Calculations on the (112) surface of SrAuAl4 (Cmcm) with r²SCAN yield a specific surface energy of 0.89 J m-2.
With r2SCAN with spin–orbit coupling, we obtain for electrons in the conduction band of KTbGeS₄ (P2₁) a peak τ-scaled power factor σS²/τ at room temperature of 11 ×10¹⁰ W/(m K² s), a peak τ-scaled power factor σS²/τ at 600 K of 18 ×10¹⁰ W/(m K² s) and a peak τ-scaled power factor σS²/τ at 900 K of 23 ×10¹⁰ W/(m K² s).